First-principles data

Y2RhAu3Ga4 (space group P-4m2, no. 115) by DFT (r2SCAN) → volume-normalised absorption cross-section of a small spherical particle in water over 400–700 nm 18 μm²/μm³, volume-normalised absorption cross-section of a small spherical particle in water over 700–1350 nm 5.9 μm²/μm³
Mg2Pt5ZnB2 (space group P4/mbm) by DFT (r2SCAN) → volume-normalised absorption cross-section of a small spherical particle in water over 400–700 nm 16 μm²/μm³, volume-normalised absorption cross-section of a small spherical particle in water over 700–1350 nm 5.4 μm²/μm³
Y5PSe5 (space group C2/m, no. 12) by r²SCAN+rVV10 → volume-normalised absorption cross-section of a small spherical particle in water over 400–700 nm 5.9 μm²/μm³, volume-normalised absorption cross-section of a small spherical particle in water over 700–1350 nm 23 μm²/μm³
Ag2Zn2Al3 (space group P21/c, no. 14) by DFT (r2SCAN) → volume-normalised absorption cross-section of a small spherical particle in water over 400–700 nm 7.9 μm²/μm³, volume-normalised absorption cross-section of a small spherical particle in water over 700–1350 nm 2.1 μm²/μm³
ZrTi2SnC (space group P4/mmm, no. 123) by DFT (r2SCAN) → volume-normalised absorption cross-section of a small spherical particle in water over 400–700 nm 12 μm²/μm³, volume-normalised absorption cross-section of a small spherical particle in water over 700–1350 nm 5.6 μm²/μm³
CsRbAlF6 (space group P3m1) by DFT (r2SCAN) → volume-normalised absorption cross-section of a small spherical particle in water over 400–700 nm 3.1 μm²/μm³, volume-normalised absorption cross-section of a small spherical particle in water over 700–1350 nm 2.7 μm²/μm³
MgPd (space group P4/mmm, no. 123) by DFT (r2SCAN) → volume-normalised absorption cross-section of a small spherical particle in water over 400–700 nm 31 μm²/μm³, volume-normalised absorption cross-section of a small spherical particle in water over 700–1350 nm 3.1 μm²/μm³
SrNiSn (space group C2/m, no. 12) by DFT (r2SCAN) → volume-normalised absorption cross-section of a small spherical particle in water over 400–700 nm 24 μm²/μm³, volume-normalised absorption cross-section of a small spherical particle in water over 700–1350 nm 8.0 μm²/μm³
CdBi2 (space group I4122) by r²SCAN+rVV10 → volume-normalised absorption cross-section of a small spherical particle in water over 400–700 nm 10 μm²/μm³, volume-normalised absorption cross-section of a small spherical particle in water over 700–1350 nm 2.0 μm²/μm³
Nb3WRe (space group Cmcm, no. 63) by DFT (r2SCAN) → volume-normalised absorption cross-section of a small spherical particle in water over 400–700 nm 10 μm²/μm³, volume-normalised absorption cross-section of a small spherical particle in water over 700–1350 nm 3.8 μm²/μm³
V2GaN (space group R3m, no. 160) by DFT (r2SCAN) → volume-normalised absorption cross-section of a small spherical particle in water over 400–700 nm 13 μm²/μm³, volume-normalised absorption cross-section of a small spherical particle in water over 700–1350 nm 5.4 μm²/μm³
Y2Au3Ga2 (space group C2/m) by DFT (r2SCAN) → volume-normalised absorption cross-section of a small spherical particle in water over 400–700 nm 17 μm²/μm³, volume-normalised absorption cross-section of a small spherical particle in water over 700–1350 nm 5.0 μm²/μm³
RuRh6Pt (space group P4/mmm, no. 123) by DFT (r2SCAN) → volume-normalised absorption cross-section of a small spherical particle in water over 400–700 nm 6.3 μm²/μm³, volume-normalised absorption cross-section of a small spherical particle in water over 700–1350 nm 1.4 μm²/μm³
Mg2Ag6In (space group P42/mnm, no. 136) by DFT (r2SCAN) → volume-normalised absorption cross-section of a small spherical particle in water over 400–700 nm 18 μm²/μm³, volume-normalised absorption cross-section of a small spherical particle in water over 700–1350 nm 1.9 μm²/μm³
Zr6Ni16Al7 (space group Fm-3m, no. 225) by DFT (r2SCAN) → volume-normalised absorption cross-section of a small spherical particle in water over 400–700 nm 15 μm²/μm³, volume-normalised absorption cross-section of a small spherical particle in water over 700–1350 nm 5.2 μm²/μm³
NiAs-type TiSe (space group P63/mmc) by DFT (r2SCAN) → volume-normalised absorption cross-section of a small spherical particle in water over 400–700 nm 24 μm²/μm³, volume-normalised absorption cross-section of a small spherical particle in water over 700–1350 nm 7.2 μm²/μm³
Sr2RhPdZn (space group Imm2, no. 44) by DFT (r2SCAN) → volume-normalised absorption cross-section of a small spherical particle in water over 400–700 nm 21 μm²/μm³, volume-normalised absorption cross-section of a small spherical particle in water over 700–1350 nm 7.8 μm²/μm³
Ni3PtZn4 (space group Pmmm, no. 47) by DFT (r2SCAN) → volume-normalised absorption cross-section of a small spherical particle in water over 400–700 nm 22 μm²/μm³, volume-normalised absorption cross-section of a small spherical particle in water over 700–1350 nm 5.2 μm²/μm³
Ca2Ir2Zn3Al (space group Cm) by DFT (r2SCAN) → volume-normalised absorption cross-section of a small spherical particle in water over 400–700 nm 17 μm²/μm³, volume-normalised absorption cross-section of a small spherical particle in water over 700–1350 nm 5.9 μm²/μm³
VFeRhIr (space group I-4m2, no. 119) by DFT (r2SCAN) → volume-normalised absorption cross-section of a small spherical particle in water over 400–700 nm 7.5 μm²/μm³, volume-normalised absorption cross-section of a small spherical particle in water over 700–1350 nm 2.9 μm²/μm³
Ti2PtAu (space group P4/mmm, no. 123) by DFT (r2SCAN) → volume-normalised absorption cross-section of a small spherical particle in water over 400–700 nm 17 μm²/μm³, volume-normalised absorption cross-section of a small spherical particle in water over 700–1350 nm 5.7 μm²/μm³
LiNiZnGa (space group F-43m, no. 216) by DFT (r2SCAN) → volume-normalised absorption cross-section of a small spherical particle in water over 400–700 nm 20 μm²/μm³, volume-normalised absorption cross-section of a small spherical particle in water over 700–1350 nm 4.9 μm²/μm³
Zr2CuAuGa2 (space group P3m1) by DFT (r2SCAN) → volume-normalised absorption cross-section of a small spherical particle in water over 400–700 nm 13 μm²/μm³, volume-normalised absorption cross-section of a small spherical particle in water over 700–1350 nm 4.0 μm²/μm³
Cu5Ge (space group R32, no. 155) by DFT (r2SCAN) → volume-normalised absorption cross-section of a small spherical particle in water over 400–700 nm 20 μm²/μm³, volume-normalised absorption cross-section of a small spherical particle in water over 700–1350 nm 2.5 μm²/μm³
MgNi4Si2 (space group I4/mcm, no. 140) by DFT (r2SCAN) → volume-normalised absorption cross-section of a small spherical particle in water over 400–700 nm 23 μm²/μm³, volume-normalised absorption cross-section of a small spherical particle in water over 700–1350 nm 6.5 μm²/μm³
LaCoSiN (space group P4/nmm) by DFT (r2SCAN) → volume-normalised absorption cross-section of a small spherical particle in water over 400–700 nm 14 μm²/μm³, volume-normalised absorption cross-section of a small spherical particle in water over 700–1350 nm 9.0 μm²/μm³
Ca2Pt4Si3As (space group P-4m2, no. 115) by DFT (r2SCAN) → volume-normalised absorption cross-section of a small spherical particle in water over 400–700 nm 29 μm²/μm³, volume-normalised absorption cross-section of a small spherical particle in water over 700–1350 nm 4.3 μm²/μm³
YMgAl (space group Imma) by DFT (r2SCAN) → volume-normalised absorption cross-section of a small spherical particle in water over 400–700 nm 17 μm²/μm³, volume-normalised absorption cross-section of a small spherical particle in water over 700–1350 nm 6.0 μm²/μm³
Mg8Rh4B (space group Fd-3m, no. 227) by DFT (r2SCAN) → volume-normalised absorption cross-section of a small spherical particle in water over 400–700 nm 20 μm²/μm³, volume-normalised absorption cross-section of a small spherical particle in water over 700–1350 nm 6.2 μm²/μm³
K4Ag3Br10 (space group I4/mmm, no. 139) by r²SCAN+rVV10 → volume-normalised absorption cross-section of a small spherical particle in water over 400–700 nm 11 μm²/μm³, volume-normalised absorption cross-section of a small spherical particle in water over 700–1350 nm 36 μm²/μm³
CoNiRhPt (space group I-4m2, no. 119) by DFT (r2SCAN) → volume-normalised absorption cross-section of a small spherical particle in water over 400–700 nm 11 μm²/μm³, volume-normalised absorption cross-section of a small spherical particle in water over 700–1350 nm 3.3 μm²/μm³
Mo3IrB3 (space group Cmcm) by DFT (r2SCAN) → volume-normalised absorption cross-section of a small spherical particle in water over 400–700 nm 12 μm²/μm³, volume-normalised absorption cross-section of a small spherical particle in water over 700–1350 nm 3.2 μm²/μm³